DFT results

At the r2SCAN+U level, Mg3ZnV8O16 (C2) shows an rms vibrational amplitude of Mg in the a direction at 298 K of 0.070 Å, a square root of the b-axis mean-square displacement of Mg at 298 K of 0.070 Å, a root-mean-square displacement of magnesium along the c axis at 298 K of 0.071 Å, an rms vibrational amplitude of Zn in the a direction at 298 K of 0.071 Å, a square root of the b-axis mean-square displacement of Zn at 298 K of 0.071 Å and a root-mean-square displacement of zinc along the c axis at 298 K of 0.072 Å. At the DFT-r2SCAN level, Ba3Ag4Al4 (I-43m) shows a Fermi-level DOS projected onto Ba 5d orbitals (per eV per Ba atom) of 1.66, a Fermi-level DOS projected onto Ag 4d orbitals (per eV per Ag atom) of 0.084 and a Fermi-level DOS projected onto Al 3p orbitals (per eV per Al atom) of 0.94.